1. CuTa4Se8 (P63/mmc): r²SCAN volume 20.8 Å³/atom
2. RuCo5 (P-3m1): r2SCAN+rVV10 density of states within about 0.4 eV of the Fermi level 0.859 states/eV per atom, spin polarisation near the Fermi level -51.82 %, largest spin moment on one atom 1.909 μB
3. BaPd3Sn2 (P6mm), (0001) slab, outermost layer a half layer of Sn, subsurface 3 Pd: r²SCAN work function 4.49 eV
4. BaBiO(BO3) (Pnma): r²SCAN quadrupole coupling size (Bi) 992 MHz, highest NQR line (Bi) 164 MHz, field gradient Vzz (B) 3.09 ×10²¹ V/m², field gradient's asymmetry (B) 0.12, quadrupole coupling size (B) 3.03 MHz, highest NQR line (B) 1.52 MHz
5. La3Nb0.5Sb0.5O7 (Cmcm), random alloy: r²SCAN (remark: The cell didn't keep the structure that is given, since the atoms of one kind of site moved 0.12 Å together, so its values are those of a distorted form) formation energy -3.37 eV/atom
6. SrAg3F6 (Cmmm): HSE volume 17.6 Å³/atom
7. V2CrB2 (P4/mbm): r²SCAN Curie temperature 309 K, magnon bandwidth 386 meV
8. GaAl3P2As2 (Pmm2): GFN1-xTB (tight binding) volume 21.8 Å³/atom
9. alpha-TeO2 (P41212), H interstitial defect: r2SCAN with HSE06 band edges (remark: further charges may be stable) transition level above valence band (+1/-1) 3.04 eV, transition level below conduction band (+1/-1) 1.12 eV
10. Cr3Pt5 (Cmmm): r²SCAN volume 14.6 Å³/atom
11. Ga2In5As2Sb5 (R3m): r²SCAN volume 31.5 Å³/atom
12. junction between AlGaSb (Al content 87.5%) and InAsP (P content 6.25%) on Al0.875Ga0.125Sb(001): HSE06 with spin–orbit coupling electron barrier from the first layer into the second -1.417 eV, hole barrier from the first layer into the second 0.172 eV, theoretical first layer's gap 1.470 eV, theoretical second layer's gap 0.225 eV
13. TaV4W (F-43m): r²SCAN field gradient Vzz (Ta) 0.00 ×10²¹ V/m², field gradient Vzz (V) 3.20 ×10²¹ V/m², field gradient's asymmetry (V) 0.00, quadrupole coupling size (V) 4.03 MHz, highest NQR line (V) 0.863 MHz, field gradient Vzz (W) 0.00 ×10²¹ V/m²
14. La2Pd3CuGe4 (P-4m2): r²SCAN electrons per atom (filled shells, La 5d) 2.1, band centre from the Fermi level (filled shells, La 5d) -2.48 eV, electrons per atom (filled shells, La 4f) 0.2, band centre from the Fermi level (filled shells, La 4f) -1.86 eV, electrons per atom (filled shells, Pd 4d) 9.2, band centre from the Fermi level (filled shells, Pd 4d) -3.69 eV
15. monoclinic ScOF (P21/c): r²SCAN quadrupole coupling size (O) 0.470 MHz, highest NQR line (O) 0.137 MHz, field gradient Vzz (F) -3.69 ×10²¹ V/m², field gradient's asymmetry (F) 1
16. Li2Tl3NpS6 (C2/m): r2SCAN shifted to the HSE06 gap theoretical onset above band gap 0.19 eV, onset of direct absorption at 10 per μm 2.28 eV, direct absorption at 589 nm 5.3 per μm, efficiency of an ideal solar cell 0.5 μm thick by direct absorption 23.6 %